Measurements on AgF (Fm-3m) find a formation enthalpy of -204.6 kJ/mol (rock salt (B1), 298.15 K). DFT-PBE gives NaCl-type silver fluoride an energy of formation of -0.93 eV/atom.

DFT-r2SCAN gives W6B (space group Fmmm) a net moment of 0.00 μB/atom.

DFT-r2SCAN gives WMn4Al3 (space group P4/mmm) a bulk modulus of 146 GPa.

DFT-PBEsol gives Y3Rh2Au (space group P4/mmm) a theoretical band gap of 0.00 eV.

r2SCAN+rVV10 predicts that monoclinic HfVTe4 (space group P2/m, monoclinic) has an exfoliation energy of 19.4 meV/Å², an exfoliation energy of 81 meV/atom, an exfoliation energy from a better stacking of 22.2 meV/Å², a layer states at Fermi level of 0.33 per eV per atom and a layer work function of 5.22 eV.

DFT-r2SCAN predicts that trigonal SnSi5C6 (space group P3m1, trigonal) has a mean electron mass of 0.46 m_e.

DFT-PBEsol gives KAlTe2 (space group P42/m) (-3% biaxial strain in the (001) plane) a mean electron mass of 0.67 m_e.

r2SCAN+U gives rhombohedral RaCo2(PO4)2 (space group R-3, rhombohedral) an other spins edge below the valence band top of 0.34 eV and an other spins edge above the conduction band bottom of 1.56 eV.

DFT-HSE06 gives tetragonal FePdCu2 (space group P4mm, tetragonal) a volume of 13.2 Å³/atom.

PBEsol+DMFT gives Sb substituting for Cr in Nb2CrFe3 (space group R-3m) (1 in 4) a largest lasting moment of a d shell in the paramagnet of 0.534 μB and a largest instantaneous moment of a d shell of 1.967 μB.

DFT-r2SCAN gives α-lutetium pyrosilicate a mean Bader charge (Lu) of 2.29 e, a mean Bader charge (Si) of 3.32 e and a mean Bader charge (O) of -1.60 e.

r2SCAN+rVV10 gives orthorhombic Rb2CuCrS4 (space group Fddd, orthorhombic) a resistivity times mean free path along worst axis of 418 ×10⁻¹⁶ Ω m² and a spin polarisation of current of 100 %.

HSEsol predicts that tetragonal NbMoAl6 (space group P4/mmm, tetragonal) (-4.5% axial strain in the [001] direction) has a theoretical band gap of 0.00 eV.

DFT-r2SCAN predicts that CaRu2Al10 (space group Cmcm) has an interband ε2 (3 eV) of 20 and an interband ε2 (5 eV) of 10.

r2SCAN+rVV10 gives trigonal Bi4MgTe7 (space group P-3m1, trigonal) (remark: without LO-TO splitting) a top optical phonon of 220 cm-1.

r2SCAN+rVV10 gives the (001) face of orthorhombic cesium tellurate (Cs2TeO4) (space group Pnma, orthorhombic) a surface energy of 0.30 J/m2.

DFT-HSE06 predicts that monoclinic BeB6C (space group C2/m, monoclinic) has a theoretical least direct gap of 1.41 eV.

DFT-r2SCAN predicts that the (001) face of orthorhombic rubidium hypophosphite (RbH2PO2) (space group Pnma, orthorhombic) (terminated by 2 H, with Rb beneath) has a tensile surface stress averaged over directions of 0.1 N/m.

r2SCAN+rVV10 shifted to the HSE06 gap predicts that triclinic RbAlUS4 (space group P-1, triclinic) has a refractive index at 589 nm (nearly perpendicular to the ab plane) of 2.17, a refractive index at 589 nm (at 44° from a) of 2.35 and a refractive index at 589 nm (at 36° from b) of 2.38.

DFT-r2SCAN predicts that Ni5CuGa6 (space group Cmmm) has an interband ε2 (3 eV) of 8.6 and an interband ε2 (5 eV) of 12.

DFT-r2SCAN predicts that tetragonal LiRu3Al4 (space group P4/mmm, tetragonal) (spin polarisation off) has a density of 6.36 g/cm³, a cohesive energy of 5.03 eV/atom and a states at Fermi level of 0.358 per eV per atom.

r2SCAN+U+rVV10 gives the (121) face of orthorhombic Bi2CoO3(SO4) (space group Pbcm, orthorhombic) (O-terminated, with Co (out of CoO), O (out of CoO) and BiO beneath) a moment within spheres of topmost atoms (Co) of 2.47 μB.

DFT-HSE06 predicts that monoclinic magnesium metavanadate (MgV2O6) (space group C2/m, monoclinic) has a theoretical band gap of 4.21 eV.

r2SCAN+U gives the (210) face of orthorhombic In3CrF6 (space group Pnnm, orthorhombic) a surface energy of 0.20 J/m2.